First-principles data

crystal; space group; case; theory; remark; formation energy with Fermi level in mid gap [eV]
cesium telluride Cs₂Te₂; Pbam, no. 55; O_Te, at the defect's most favorable μ limit; r2SCAN+rVV10 with HSE06 band edges; further charges may be stable; 1.43